Calculated properties

Compound & Space group & Theory & Spin-splitting energy ΔE (VB) [meV] & Spin-splitting parameter α of the valence band [eV Å] & Conduction-band spin splitting [meV] & Conduction-band spin-splitting constant α [eV Å] \\
\hline
SbTeI & C2/m & r²SCAN with spin–orbit coupling & 0.00 & 0.00 & 0.00 & 0.00 \\
Ca4 I2 Te3 & C2/m, No. 12 & r²SCAN with spin–orbit coupling & 0.00 & 0.00 & 0.00 & 0.00 \\
Al1 F8 K1 Mg2 & C2/m, No. 12 & r²SCAN with spin–orbit coupling & 0.00 & 0.00 & 0.00 & 0.00 \\
KPbBr3 & Cmcm & r²SCAN with spin–orbit coupling & 0.00 & 0.00 & 0.00 & 0.00 \\